Calculated properties

We ran MACE-MPA-0 (machine-learned potential) on tetragonal ordered Mo0.5W0.5O3 (P4/n, tetragonal) (remark: doubtful: the cell and its end members may not have kept one structure) and found that its excess enthalpy over a mechanical mixture of P4/ncc WO3 and P4/ncc MoO3 is 7.321 meV/atom.